First-principles data

theta-Al2Cu (I4/mcm) | r2SCAN | unit cell volume (12 atoms) 172.8 Å³
ZrCoRh2 (I4/mmm) | r2SCAN | unit cell volume (Z = 2) 121.3 Å³